Computed values

When interstitial B in amorphous Hf2Si2O5N2 is calculated with HSE06 hybrid DFT (remark: this method missed its lab check in oxides; a learned potential made the glass), the spread (1σ) across sites of the vertical defect level above E_v for charge +2 to +3 is 0.88 eV and the spread (1σ) across sites of the vertical defect level above E_v for charge +2 to +1 is 0.31 eV.
We ran r²SCAN+rVV10 with HSE06 band edges on Li2C6H4O8S2·2H2O (space group P-1) (remark: only lower bounds) and found that its E_C − E_F at the n-type dopability limit is 1.72 eV.
We ran r²SCAN with spin–orbit coupling on conduction-band electrons in cubic zinc aluminum selenide (space group Fd-3m, #227) and found that its thermopower S with 1e+18 carriers/cm³ at 300 K is -443 uV/K, its thermopower S with 1e+19 carriers/cm³ at 300 K is -261 uV/K, its thermopower S with 1e+20 carriers/cm³ at 300 K is -118 uV/K and its thermopower S with 1e+21 carriers/cm³ at 300 K is -30 uV/K.
We ran r²SCAN+U on trigonal sodium strontium vanadium fluoride NaSrVF6 (space group P312, #149) and found that its spacing between the uppermost valence band and the next one of like spin is 0.00 eV.
When K3Cu3As2 (space group R-3m) is calculated with r2SCAN meta-GGA, the average Bader charge of K is 0.76 e, the average Bader charge of Cu is -0.04 e and the average Bader charge of As is -1.08 e.
When La2Zr2O7 (space group Fd-3m) (-1% biaxial strain in the (001) plane) is calculated with DFT-LDA, the calculated minimum direct energy gap is 3.934 eV.
When tetragonal barium silver phosphide BaAg2P2 (space group I4/mmm, #139) is calculated with r2SCAN meta-GGA, the g(E_F) is 0.14 per eV per atom.
We ran r²SCAN+U+rVV10 on trigonal rubidium molybdenum chloride Rb3MoCl6 (space group P-31c, #163) and found that its atomic volume is 35.1 Å³/atom.
When trigonal titanium molybdenum arsenide TiMoAs2 (space group P-3m1, #164) is calculated with r²SCAN, with independent particles, the imaginary refractive index k of the film at 365 nm is 2.19 and the real part of the film's complex refractive index at 365 nm is 2.47.
We ran r2SCAN meta-GGA on Ca2TaIr3 (space group P63/mmc) and found that its Ta–Ir nearest-neighbor distance is 2.63 Å and its nearest-neighbour spacing d(Ca–Ca) is 2.90 Å.
When W2O2(PO4)(P2O7) (space group P21/c) is calculated with r²SCAN+U, the W 5d orbital occupancy per atom is 3.1, the normalized first moment of the occupied W 5d projected density of states about the VBM is -5.68 eV, the P 3p orbital occupancy per atom is 1.0, the normalized first moment of the occupied P 3p projected density of states about the VBM is -7.36 eV, the O 2p orbital occupancy per atom is 4.8 and the normalized first moment of the occupied O 2p projected density of states about the VBM is -4.90 eV.
We ran r2SCAN meta-GGA on tetragonal zirconium molybdenum ruthenium boride Zr2MoRu5B2 (space group P4/mbm, #127) and found that its Re ε_r at 633 nm wavelength is 14 and its optical dielectric constant (imaginary part, 633 nm) is 35.
We ran r2SCAN meta-GGA on cubic Ra-Au compound Ra4Au (space group Pm-3m, #221) and found that its position of the reflectivity dip is 410 nm and its dip reflectance is 59 %.
We ran r²SCAN+rVV10 on InS (space group R-3m) and found that its single-crystal elastic constant C11 is 79.1 GPa, its single-crystal elastic constant C12 is 28.9 GPa, its single-crystal elastic constant C13 is 14.0 GPa, its single-crystal elastic constant C33 is 37.4 GPa, its single-crystal elastic constant C44 is 10.9 GPa and its single-crystal elastic constant C14 is 0.7 GPa.
When orthorhombic V-Pd-Pt compound VPdPt (space group Cmcm, #63) is calculated with r2SCAN meta-GGA, the single-crystal elastic constant C44 is 93.1 GPa, the single-crystal elastic constant C55 is 75.7 GPa and the single-crystal elastic constant C66 is 62.1 GPa.
When monoclinic copper tungsten oxide Cu2WO5 (space group C2/m, #12) (T/K = 300) is calculated with r2SCAN meta-GGA, the median mean free path of heat carriers is 9.0 nm, the median group velocity v_g of the heat carriers is 2.2 km s⁻¹ and the median relaxation time of heat-carrying phonons is 3.5 ps.